r2SCAN+rVV10 run on orthorhombic Sb₂Se₃ in Pnma finished: average volume of antimony atoms by Bader partitioning = 26.5 Å³, average volume of selenium atoms by Bader partitioning = 32.1 Å³
DFT (r2SCAN) run on Al₃CTa₃ in Fd-3m finished: average volume of tantalum atoms by Bader partitioning = 15.7 Å³, average volume of aluminum atoms by Bader partitioning = 14.2 Å³, average volume of carbon atoms by Bader partitioning = 11.3 Å³
DFT (r2SCAN) run on Ag₈Ba₃Mg₃ in Immm finished: average volume of barium atoms by Bader partitioning = 27.5 Å³, average volume of magnesium atoms by Bader partitioning = 11.9 Å³, average volume of silver atoms by Bader partitioning = 29.6 Å³
DFT (r2SCAN) run on BPt₄ in R-3m finished: average volume of platinum atoms by Bader partitioning = 16.3 Å³, average volume of boron atoms by Bader partitioning = 5.6 Å³
DFT (r2SCAN) run on AgTiV in I4/mmm finished: average volume of titanium atoms by Bader partitioning = 12.7 Å³, average volume of vanadium atoms by Bader partitioning = 14.7 Å³, average volume of silver atoms by Bader partitioning = 22.8 Å³
r2SCAN+U+rVV10 run on Br₅CuTl in C2/c finished: average volume of thallium atoms by Bader partitioning = 22.0 Å³, average volume of copper atoms by Bader partitioning = 12.3 Å³, average volume of bromine atoms by Bader partitioning = 36.7 Å³
r2SCAN+U run on Cs₇Cu₆F₁₉ in P2₁/c finished: average volume of cesium atoms by Bader partitioning = 33.2 Å³, average volume of copper atoms by Bader partitioning = 9.1 Å³, average volume of fluorine atoms by Bader partitioning = 14.5 Å³
r2SCAN+rVV10 run on Y3ZnS in Pnma finished: average volume of yttrium atoms by Bader partitioning = 20.2 Å³, average volume of zinc atoms by Bader partitioning = 36.7 Å³, average volume of sulfur atoms by Bader partitioning = 26.7 Å³
DFT (r2SCAN) run on IrMoNi₂ in I-4m2 finished: average volume of molybdenum atoms by Bader partitioning = 12.4 Å³, average volume of nickel atoms by Bader partitioning = 10.6 Å³, average volume of iridium atoms by Bader partitioning = 16.8 Å³
DFT (r2SCAN) run on Na₃O₇ScSi₂ in Pnma finished: average volume of sodium atoms by Bader partitioning = 8.9 Å³, average volume of scandium atoms by Bader partitioning = 8.3 Å³, average volume of silicon atoms by Bader partitioning = 2.8 Å³, average volume of oxygen atoms by Bader partitioning = 17.0 Å³
DFT (r2SCAN) run on AgSF in P-1 finished: average volume of silver atoms by Bader partitioning = 17.7 Å³, average volume of sulfur atoms by Bader partitioning = 19.0 Å³, average volume of fluorine atoms by Bader partitioning = 14.3 Å³
DFT (r2SCAN) run on Ca₈In₂Rh in C2/m finished: average volume of calcium atoms by Bader partitioning = 18.6 Å³, average volume of rhodium atoms by Bader partitioning = 63.1 Å³, average volume of indium atoms by Bader partitioning = 66.2 Å³